{"compound": "NaUCl5", "space_group": "C2/c", "method": "HSE", "magnitude of the largest U magnetic moment within atomic spheres [Bohr magnetons]": 1.86}
{"compound": "HgAg2GeS4", "space_group": "Pc", "system": "Tm_Hg, growth conditions most conducive to defect formation", "method": "r2SCAN with HSE06 band edges", "defect formation energy with EF halfway between the VBM and CBM [eV]": 0.59}
{"compound": "Sr2Ag2SeSF2", "space_group": "P4mm", "method": "r²SCAN", "theoretical smallest direct gap [eV]": 1.60}
{"compound": "CoZn3S4", "space_group": "P-43m", "method": "r²SCAN", "calculated density [g/cm3]": 4.11, "formation energy ΔEcp relative to the most competing phases [meV atom⁻¹]": 15, "cohesive energy (E_coh) [eV per atom]": 3.45}
{"compound": "I4/mcm Co2B(110) on Fm-3m TiN(100)", "method": "r2SCAN+rVV10", "ideal work of separation (W_sep) [J/m2]": 2.97, "shortest nearest-neighbor distance across the interface [angstrom]": 1.94, "work function difference (film minus the substrate) [eV]": 1.99}
{"compound": "Cd2HgZnS4", "space_group": "R3m", "system": "+3% uniaxial strain along [1-100], other dimensions held", "method": "evGW0@r2SCAN", "theoretical E_gap [eV]": 1.46}
{"compound": "Rh2VTa5", "space_group": "P-4m2", "method": "r²SCAN", "remark": "metallic, and in good metals electrons carry most of the heat", "B/G": 2.04, "longitudinal elastic wave velocity (vl) [km/s]": 5.15, "transverse sound velocity [km/s]": 2.80, "vm [km/s]": 3.13, "Debye temperature θD [K]": 366, "minimal lattice thermal conductivity (k_min) [W m-1 K-1]": 0.93}
{"compound": "Fe2SrF6", "space_group": "C2/m", "method": "r2SCAN+U", "distance to the convex hull [meV atom⁻¹]": 49, "calculated density [g/cm3]": 3.75}
{"compound": "Ia-3d Y3Al5O12(110) on I-42d CuInS2(101)", "method": "r2SCAN+rVV10", "shortest nearest-neighbor distance across the interface [angstrom]": 2.03}
{"compound": "AlZn7Ca2", "space_group": "P-4m2", "method": "r²SCAN", "unscreened plasma energy of the conduction electrons [eV]": 6.56, "smallest principal value of unscreened ħω_p [eV]": 5.74, "lowest volume plasmon energy Ep [eV]": 12.26, "localized surface plasmon resonance quality factor −ε1/ε2 at 633 nm": 0.89, "opaque-surface solar absorptance α_sol [%]": 27, "luminous transmittance of a 10 nm thick film [%]": 30}
{"compound": "lithium peroxide", "space_group": "P4_2/mnm", "method": "r²SCAN", "shortest O–O bond length [angstrom]": 1.51, "first-neighbor distance r(Li–O) [angstrom]": 1.91}
{"compound": "GaCoSc2", "system": "thin film exposing the (110) face, ca. 9 Å thick, outermost gallium exchanged for ruthenium", "method": "r²SCAN", "net magnetization [μB/atom]": 0.25}
{"compound": "silicon dicarbodiimide", "space_group": "Pn-3m", "method": "the RPA on formation and cohesion (on r2SCAN's orbitals)", "RPA energy of formation ΔEf [eV per atom]": -0.03, "RPA cohesive energy [eV per atom]": 5.43}
{"compound": "IrPb2Br8", "space_group": "P-1", "method": "HSE", "theoretical E_gap [eV]": 0.67}
{"compound": "Bi4RhNi2", "space_group": "C2/m", "method": "r²SCAN", "real part of the relative permittivity at 633 nm": -5.2, "optical dielectric constant (imaginary part, 633 nm)": 20}
{"compound": "Pr2InN", "space_group": "Cmcm", "method": "r²SCAN", "remark": "4f levels left out", "theoretical E_gap [eV]": 0.00}
{"compound": "BiMgSrH", "space_group": "P4/nmm", "method": "r²SCAN", "first-neighbor distance r(Sr–H) [angstrom]": 2.56, "first-neighbor distance r(Mg–Bi) [angstrom]": 2.94}
{"compound": "IrTiO4", "space_group": "Cmmm", "method": "r²SCAN", "elastic stiffness C44 [GPa]": 120, "elastic stiffness C55 [GPa]": 91.0, "elastic stiffness C66 [GPa]": 33.9}
{"compound": "TiNiY2O6", "space_group": "P2_1/c", "method": "HSE", "theoretical smallest direct gap [eV]": 4.43}
{"compound": "Rb3PuO4(OH)2·3H2O", "space_group": "C2/c", "method": "r2SCAN+U", "E_form [eV per atom]": -1.62}
{"compound": "HoNaRb2F6", "space_group": "I4/m", "method": "PBEsol+SOC", "remark": "doubtful", "maximum site-projected spin moment [Bohr magnetons]": 3.748, "max. abs. orbital moment on a single atom [Bohr magnetons]": 3.046}
{"compound": "cobalt pyroborate", "space_group": "P-1", "system": "T/K = 300", "method": "r2SCAN+U", "median phonon MFP for thermal transport [nm]": 35, "thermal-conductivity-weighted median phonon group velocity [km/s]": 3.4, "thermal-conductivity-weighted median phonon lifetime [ps]": 8.6}
{"compound": "Ni2MgO4", "space_group": "Cmcm", "method": "r2SCAN+U", "absolute value of the nuclear quadrupole coupling constant of nickel [MHz]": 5.91, "highest zero-field quadrupole resonance frequency of the Ni nuclei [MHz]": 2.97}
{"compound": "PdSi2", "space_group": "Cmce", "method": "r²SCAN", "shortest Si–Si bond length [angstrom]": 2.40, "first-neighbor distance r(Pd–Si) [angstrom]": 2.47}